First-principles data

When Y4PtAl3 in Pmm2 is calculated with GGA-PBEsol, the volume of the conventional unit cell (Z = 1) is 186.7 Å³.
We ran r2SCAN+rVV10 on K3Bi2Br9 in P321 and found that its cell volume (14 atoms) is 518.1 Å³.